Computed values

## CaCuAs (P63/mmc)
r²SCAN results
net spin moment: 0.0 μB per atom

## Sc4PbCBi (I4mm)
PBEsol results
net spin moment: 0.0 μB per atom

## WSb2O6 (Fmm2)
r²SCAN+D4 results
net spin moment: 0.0 μB per atom

## lanthanum magnesium beryllium silicide La₂MgBe₂Si₄ (Cmmm)
PBEsol results
net spin moment: 0.0 μB per atom

## cubic Zr2C (Fd-3m)
r²SCAN results
net spin moment: 0.0 μB per atom

## calcium platinum antimonide CaPt₅Sb (R3̄m)
r²SCAN results
remark: the magnetic order is undecided
net spin moment: 0.0 μB per atom

## U₃PN₄ (R3̄m)
r²SCAN results
net spin moment: 0.4 μB per atom

## Nb6V7 (R-3m)
PBE results
net spin moment: 0.0 μB per atom

## SmOAt (P4/nmm)
r²SCAN+rVV10 results
remark: 4f moments left out
net spin moment: 0.0 μB per atom

## CaCo2O4 (Pnma)
r²SCAN+U results
net spin moment: 0.0 μB per atom

## cubic zirconium nitride
r²SCAN results
net spin moment: 0.0 μB per atom

## CuMnTeO₆ (C2)
r²SCAN results
net spin moment: 0.2 μB per atom

## PaRu2P2 (P-3m1)
r²SCAN results
net spin moment: 0.0 μB per atom

## dysprosium cobalt chromium oxide Dy₂CoCrO₆ (P2₁/c)
BEEF-vdW results
remark: 4f moments left out
net spin moment: 0.0 μB per atom

## CrAs2O7 (P21)
r²SCANh results
net spin moment: 0.2 μB per atom

## CaZrO₃ (calcium zirconate) (R3c)
PBEsol results
net spin moment: 0.0 μB per atom

## molybdenum sulfide Mo₃S₄ (P6₃/m)
r²SCAN results
net spin moment: 0.2 μB per atom

## MnCuSb (P4/nmm)
r²SCAN results
net spin moment: 0.0 μB per atom

## barium cobalt sulfide BaCoS₂ (Cmcm)
r²SCAN+rVV10 results
net spin moment: 0.0 μB per atom

## low-temperature LiGaSi₂O₆ clinopyroxene
r²SCAN results
net spin moment: 0.0 μB per atom

## intermetallic LuPd₂Bi (Fm3̄m)
r²SCAN results
net spin moment: 0.0 μB per atom

## thallium rhenium fluoride TlReF₆ (R3̄m)
r²SCAN results
remark: the magnetic order is undecided
net spin moment: 0.2 μB per atom

## protactinium molybdenum sulfide PaMo₆S₈ (R3̄)
r²SCAN results
remark: the magnetic order is undecided
net spin moment: 0.1 μB per atom

## intermetallic Zr₆Rh₂Cu (I4/mcm)
r²SCAN results
net spin moment: 0.0 μB per atom

## Ba(N₃)₂ (barium azide) (P2₁/m)
r²SCAN results
net spin moment: 0.0 μB per atom

## lutetium technetium boride LuTcB₄ (Cmmm)
r²SCAN results
net spin moment: 0.0 μB per atom

## intermetallic Li₈Fe₃Pd₉ (Pmmm)
r²SCAN results
net spin moment: 0.6 μB per atom

## calcium yttrium selenide CaY₂Se₄ (Fd3̄m)
r²SCAN+rVV10 results
net spin moment: 0.0 μB per atom

## sodium cadmium molybdenum fluoride NaCdMoF₆ (P312)
r²SCAN results
net spin moment: 0.0 μB per atom

## LaPS₄ (Pnna)
r²SCAN+rVV10 results
net spin moment: 0.0 μB per atom

## AgCl (silver chloride) (P6₃/mmc)
r²SCAN+rVV10 results
net spin moment: 0.0 μB per atom

## TaTeS (P3m1)
r²SCAN+rVV10 results
net spin moment: 0.0 μB per atom